According to r2SCAN+rVV10 with HSE06 band edges, cubic ZnS (100) deposited on tetragonal SnO (001) has a valence band offset Ev(ZnS) − Ev(SnO) of -0.91 eV and a conduction band offset Ec(ZnS) − Ec(SnO) of 2.25 eV.